DFT results

HSE06 predicts that Na2GaCrO4 (P2/m) has a sizes of the largest moments within atomic spheres (Cr) of 2.49 μB. r²SCAN gives Ca5Ga2Si (I4/mcm, No. 140) a volume of 28.1 Å³/atom. r²SCAN gives Ni5As (C2/m) an elastic constant (C11) of 280 GPa, an elastic constant (C12) of 160 GPa, an elastic constant (C13) of 142 GPa, an elastic constant (C22) of 263 GPa, an elastic constant (C23) of 163 GPa and an elastic constant (C33) of 299 GPa. r²SCAN+rVV10 gives the 119Sn nuclear gamma resonance (NGR) spectrum of Ag2SnAsTe4 (P2/m, No. 10) an isomer shift against CaSnO3 or SnO2 (Sn) of 2.71 mm/s, a quadrupole splitting (Sn) of -0.07 mm/s, a field gradient Vzz (Sn) of 0.72 ×10²¹ V/m² and a field gradient's asymmetry (Sn) of 0.87. r²SCAN predicts that Cs8Li4Ge12SbAs3 (R3, No. 146) has a shear modulus of 12 GPa and a Young's modulus of 29 GPa. HSE06+SOC predicts that conduction electrons in 6H-ZnSe has a Seebeck coefficient at 300 K (doping 1e+18 per cm³) of -240 μV/K and a Seebeck coefficient at 300 K (doping 1e+19 per cm³) of -83 μV/K. r²SCAN gives Pt7AuBi2Sb2 (I4/mmm, No. 139) a width of hyperbolic range of 0.00 eV and a mean interband ε2 from 800 to 2500 nm of 49. HSE06 gives TiTaCu2 (P-6m2, No. 187) a lowest optical phonon at the zone centre (negative if imaginary) of 56.00 cm⁻¹.